{"compound": "Ag₃CeSb₂", "space_group": "P3̄m1, no. 164", "method": "SevenNet-0 (machine-learned potential)", "cell volume (Z = 1) [Å³]": 140.5}
{"compound": "Hf3MoTi2N6", "space_group": "C2/m", "method": "r2SCAN", "unit cell volume [Å³]": 256.7, "number of atoms in the cell": 24}
{"compound": "Li₂S₆SnW", "space_group": "R3, no. 146", "method": "PET-OMat-S (machine-learned potential)", "unit-cell volume (hexagonal axes, 30 atoms) [Å³]": 665.7, "volume per atom [Å³]": 22.19}
{"compound": "IrRh₂Ta", "space_group": "P4/mmm, no. 123", "method": "PBE", "conventional cell volume (4 atoms) [Å³]": 59.42}
{"compound": "Fe₂O₁₀Sr₇", "space_group": "R3̄m, no. 166", "method": "r2SCAN+U", "unit-cell volume (hexagonal axes, 57 atoms) [Å³]": 901.7}
{"compound": "Sr2FeO3Cl", "space_group": "P4/nmm", "method": "r2SCAN+U", "volume of the conventional unit cell [Å³]": 222.2, "number of formula units Z": 2}
{"compound": "MnO", "space_group": "R-3m", "method": "PET-OMat-S (machine-learned potential)", "remark": "doubtful", "cell volume (hexagonal axes, Z = 3) [Å³]": 69.01}
{"compound": "HfSSe", "space_group": "P3m1, no. 156", "method": "PBE+D3(BJ)", "volume of the conventional unit cell [Å³]": 68.55, "number of formula units Z": 1, "volume per atom [Å³]": 22.85}